DFT results

DFT (r2SCAN) run on MnCa2N3 in P-1, No. 2, temperature: 600 K finished: frequency below which phonons contribute 50% of κL = 87 cm⁻¹, frequency below which phonons contribute 90% of κL = 290 cm⁻¹
DFT (r2SCAN) run on UCe2Ca3N6 in C2/m, No. 12 finished: Ce 5d orbital occupancy per atom = 1.6, occupied Ce 5d band centre relative to EF = -3.23 eV, Ce 4f orbital occupancy per atom = 1.0, occupied Ce 4f band centre relative to EF = -1.26 eV, U 6d orbital occupancy per atom = 1.9, occupied U 6d band centre relative to EF = -3.58 eV
HSE06 with spin–orbit coupling run on 2H-NbLiS2 in P63/mmc, No. 194 finished: electrical conductivity per relaxation time σ/τ of the undoped material at 600 K = 0.00012 ×10¹⁸ per Ω m s, electrical conductivity per relaxation time σ/τ of the undoped material at 900 K = 0.0088 ×10¹⁸ per Ω m s
DFT (r2SCAN) run on Ga2MgLa6 in Immm, No. 71 finished: formation enthalpy = -0.32 eV atom⁻¹
DFT (r2SCAN) run on CoCrY2Si2C in Cm, No. 8 finished: volume per atom = 15.8 A^3/atom
DFT (r2SCAN) run on Co5HfB2 in Immm, No. 71 finished: ħω_p (intraband, unscreened) = 3.49 eV, minimum Drude plasma frequency over polarization directions = 2.97 eV, energy of the lowest plasmon mode = 20.10 eV, −Re(ε)/Im(ε) at a wavelength of 633 nm = 0.02, solar absorptivity of the opaque material = 38 %, VLT (10 nm film) = 19 %
r²SCAN+rVV10 run on Ba2MnTe3 in Pnma, neutral Ba vacancy, site 4c at 0.25 0.25 0.96, Ba-rich finished: unrelaxed E_form = 6.24 eV
DFT (r2SCAN) run on AlGa2Ta in I4/mmm, No. 139 finished: density of electronic states g(E) within roughly 0.2 eV on either side of the Fermi level = 0.154 states/eV per atom, average Fermi velocity = 3.466 10⁵ m/s, isotropically averaged Drude plasma energy = 2.166 eV, ħω_p,ab = 1.752 eV, Drude ħω_p (c-axis component) = 2.816 eV, ρ0λ averaged over transport directions = 47.19 10⁻¹⁶ Ω m²